DFT results

Calculations on CrCo₅Pt₆ (space group Immm, orthorhombic) with r2SCAN+SOC yield a magnetic polarization J (spin only) of 0.63 T.

With r2SCAN+rVV10, we obtain for Sr3Ca2Bi3 (space group P63/mcm) an electric field gradient Vzz at Sr of -3.97 ×10²¹ V/m², an asymmetry parameter of the electric field gradient at Sr of 0.46, a Sr NQCC (absolute value) of 29.3 MHz, a highest zero-field quadrupole resonance frequency of the Sr nuclei of 4.80 MHz, an electric field gradient Vzz at Ca of 0.22 ×10²¹ V/m² and an asymmetry parameter of the electric field gradient at Ca of 0.00.

Calculations on a (10-1)-oriented HfTe₃ surface (space group P2₁/m, monoclinic) (top layer Te, then 2 Te) with r2SCAN+rVV10 yield a direction-averaged surface stress (tensile positive) of -0.2 N/m.

Calculations on LaPd₄In₃ (space group R-3m, rhombohedral) with r²SCAN yield an imaginary part of the dielectric constant due to interband transitions at 0.5 eV of 64, an imaginary part of the dielectric constant due to interband transitions at 0.75 eV of 44, an imaginary part of the dielectric constant due to interband transitions at 1 eV of 39, an imaginary part of the dielectric constant due to interband transitions at 1.25 eV of 22, an imaginary part of the dielectric constant due to interband transitions at 1.5 eV of 13 and an imaginary part of the dielectric constant due to interband transitions at 2 eV of 6.8.

Calculations on the (101) surface of BaSrZn (space group I4mm) (ending in Zn over Ba) with r²SCAN yield a WF of 3.15 eV.

With r2SCAN+rVV10 with HSE06 band edges, we obtain for the YAlO₃ (100) (orthorhombic perovskite type)/TiN (001) interface an n-type Schottky barrier of 2.38 eV.

With r2SCAN+SOC, we obtain for CoGa₂TeO₈ (space group Cmmm, orthorhombic) an anisotropy constant K of 0.0094 MJ/m³ and a magnetocrystalline anisotropy energy of 0.0071 meV per magnetic atom.

Calculations on TlAg2PdBr8 (space group P2/m) with HSE yield a computed bandgap Eg for a single spin orientation of 0.59 eV.